When orthorhombic CsAlH₂ (space group Cmcm) is calculated with r2SCAN, the formation energy relative to the convex hull is 2 meV atom⁻¹, the cohesive energy is 2.50 eV atom⁻¹ and the mass density is 2.81 g cm⁻³.
We ran r²SCAN+U on trigonal BaVMo₂O₈ (space group P3̄m1) and found that its formation energy relative to the convex hull is 93 meV atom⁻¹ and its mass density is 4.16 g cm⁻³.
We ran r²SCAN+rVV10 on C10H13Cl2NO4 (space group P-1) and found that its formation energy relative to the convex hull is 259 meV atom⁻¹, its cohesive energy is 4.58 eV atom⁻¹ and its mass density is 1.62 g cm⁻³.
We ran r2SCAN on monoclinic KAuAt₄O₁₂ (space group C2) and found that its formation energy relative to the convex hull is 0.0 meV atom⁻¹, its mass density is 7.79 g cm⁻³ and its formation energy per atom including spin-orbit coupling is -0.392 eV atom⁻¹.
When tetragonal CeEuOS₂ (space group P4/nmm) is calculated with r2SCAN, the formation energy relative to the convex hull is 0.0 meV atom⁻¹, the cohesive energy is 5.76 eV atom⁻¹ and the mass density is 5.71 g cm⁻³.
When monoclinic LiAsBr₄ (space group C2/c) is calculated with r²SCAN+rVV10, the formation energy relative to the convex hull is 36 meV atom⁻¹, the cohesive energy is 2.63 eV atom⁻¹ and the mass density is 4.12 g cm⁻³.
When monoclinic C₄H₆N₈O₈ (space group P2₁) is calculated with r²SCAN+rVV10, the formation energy relative to the convex hull is 721 meV atom⁻¹, the cohesive energy is 4.17 eV atom⁻¹ and the mass density is 2.01 g cm⁻³.
We ran r²SCAN+U on orthorhombic BaYCrO₄ (space group Pnma) and found that its formation energy relative to the convex hull is 0.0 meV atom⁻¹ and its mass density is 6.01 g cm⁻³.
We ran r2SCAN on Rb2Cd2PoO6 (space group C2/m) and found that its formation energy relative to the convex hull is 0.0 meV atom⁻¹, its cohesive energy is 3.36 eV atom⁻¹, its mass density is 6.06 g cm⁻³ and its formation energy per atom including spin-orbit coupling is -1.215 eV atom⁻¹.
When triclinic C₃₀H₃₀N₂O₁₆Y₂ (space group P1̄) is calculated with r²SCAN+rVV10, the formation energy relative to the convex hull is 147 meV atom⁻¹, the cohesive energy is 5.23 eV atom⁻¹ and the mass density is 1.82 g cm⁻³.
When Mg5MnCl12 (space group C2/m) is calculated with r²SCAN+U+rVV10, the formation energy relative to the convex hull is 1 meV atom⁻¹ and the mass density is 2.50 g cm⁻³.
When monoclinic AcS₂ (space group P2₁/c) is calculated with r²SCAN+rVV10, the formation energy relative to the convex hull is 0.0 meV atom⁻¹, the cohesive energy is 5.53 eV atom⁻¹, the mass density is 6.37 g cm⁻³ and the formation energy per atom including spin-orbit coupling is -2.198 eV atom⁻¹.
When triclinic C₁₁H₁₁AgN₂O₃S (space group P1̄) is calculated with r²SCAN+rVV10, the formation energy relative to the convex hull is 245 meV atom⁻¹, the cohesive energy is 4.84 eV atom⁻¹ and the mass density is 2.12 g cm⁻³.
When rhombohedral FrAuH₂ (space group R3̄m) is calculated with r²SCAN+rVV10, the formation energy relative to the convex hull is 0.0 meV atom⁻¹, the mass density is 7.58 g cm⁻³ and the formation energy per atom including spin-orbit coupling is -0.263 eV atom⁻¹.
When FeCl2 (space group C2/m) is calculated with r²SCAN+U+rVV10, the formation energy relative to the convex hull is 0.0 meV atom⁻¹ and the mass density is 3.25 g cm⁻³. Measurements on FeCl2 (CdCl2 type, R-3m) find a density of 3.16 g/cm³ (artificial material).
We ran r2SCAN on cubic Ba₂MgIrO₆ (space group Fm3̄m) and found that its formation energy relative to the convex hull is 0.0 meV atom⁻¹, its cohesive energy is 5.31 eV atom⁻¹, its mass density is 7.39 g cm⁻³ and its formation energy per atom including spin-orbit coupling is -2.321 eV atom⁻¹.